r²SCAN predicts that monoclinic K3Ho(PO4)2 (P21/m, monoclinic) (at 600 K) has a cubic force at classical thermal amplitudes (% of harmonic) of 20.

r²SCAN predicts that Cs2B12Cl12 (R-3) (at 300 K) has a cubic force at classical thermal amplitudes (% of harmonic) of 15.

r²SCAN gives tetragonal Al2SiS (I-42d, tetragonal) (at 600 K) a cubic force at classical thermal amplitudes (% of harmonic) of 25, a % of heat-carrying phonon scattering from 4ph processes of 15 and a tunnelling contribution as a percentage of thermal conductivity of 4.

r²SCAN gives monoclinic Mg7Si8O22(O2) (C2/m, monoclinic) (at 600 K) a cubic force at classical thermal amplitudes (% of harmonic) of 19, a % of heat-carrying phonon scattering from 4ph processes of 20 and a tunnelling contribution as a percentage of thermal conductivity of 44.

r²SCAN gives cubic Cd4Be3Si3O12S (P-43n, cubic) (at 300 K) a cubic force at classical thermal amplitudes (% of harmonic) of 14, a % of heat-carrying phonon scattering from 4ph processes of 8 and a tunnelling contribution as a percentage of thermal conductivity of 7.

r²SCAN gives monoclinic Pr(SO4)(OH) (P21/c, monoclinic) (at 300 K) a cubic force at classical thermal amplitudes (% of harmonic) of 14.

r²SCAN gives orthorhombic Mg2PdO4 (Cmmm, orthorhombic) (at 600 K) a cubic force at classical thermal amplitudes (% of harmonic) of 20, a % of heat-carrying phonon scattering from 4ph processes of 11 and a tunnelling contribution as a percentage of thermal conductivity of 4.

r²SCAN gives tetragonal KAgO (I4/mmm, tetragonal) (at 300 K) a cubic force at classical thermal amplitudes (% of harmonic) of 24, a % of heat-carrying phonon scattering from 4ph processes of 9 and a tunnelling contribution as a percentage of thermal conductivity of 6.

r2SCAN+rVV10 predicts that rhombohedral TlGdSe2 (R-3m, rhombohedral) (at 300 K) has a cubic force at classical thermal amplitudes (% of harmonic) of 21, a % of heat-carrying phonon scattering from 4ph processes of 19 and a tunnelling contribution as a percentage of thermal conductivity of 4.

r2SCAN+rVV10 predicts that rhombohedral MnPS3 (R-3, rhombohedral) (at 600 K) has a cubic force at classical thermal amplitudes (% of harmonic) of 23, a % of heat-carrying phonon scattering from 4ph processes of 14 and a tunnelling contribution as a percentage of thermal conductivity of 10.

r2SCAN+U gives triclinic FeS2O6 (P-1, triclinic) (at 300 K) a cubic force at classical thermal amplitudes (% of harmonic) of 14.

r²SCAN predicts that triclinic Ca3C3Se (P1, triclinic) (at 600 K) has a cubic force at classical thermal amplitudes (% of harmonic) of 23, a % of heat-carrying phonon scattering from 4ph processes of 23 and a tunnelling contribution as a percentage of thermal conductivity of 26.

r²SCAN gives orthorhombic GeO (P212121, orthorhombic) (at 600 K) a cubic force at classical thermal amplitudes (% of harmonic) of 25, a % of heat-carrying phonon scattering from 4ph processes of 12 and a tunnelling contribution as a percentage of thermal conductivity of 26.

r²SCAN predicts that Mg(IO3)2 (P21) (at 600 K) has a cubic force at classical thermal amplitudes (% of harmonic) of 23, a % of heat-carrying phonon scattering from 4ph processes of 15 and a tunnelling contribution as a percentage of thermal conductivity of 31.

r²SCAN gives Y3O3Se (R-3) (at 300 K) a cubic force at classical thermal amplitudes (% of harmonic) of 15, a % of heat-carrying phonon scattering from 4ph processes of 3 and a tunnelling contribution as a percentage of thermal conductivity of 3.

r²SCAN predicts that Ca5Ge2P6 (Pbam) (at 600 K) has a cubic force at classical thermal amplitudes (% of harmonic) of 27, a % of heat-carrying phonon scattering from 4ph processes of 9 and a tunnelling contribution as a percentage of thermal conductivity of 19.